First-principles data

| Crystal | Symmetry | Case | Theory | Bulk modulus [GPa] |
|---|---|---|---|---|
| intermetallic IrCu3 | P-6m2 | - | MACE-MPA-0 (machine-learned potential) | 169 |
| Ta4Ni2C | Fd-3m | - | DFT-r2SCAN | 244 |
| intermetallic PtPd2Mg | P4/mmm | - | DFT-r2SCAN | 164 |
| thallium indium fluoride TlInF6 | R-3 | using the BiInF6 cell parameters | DFT-r2SCAN | 11 |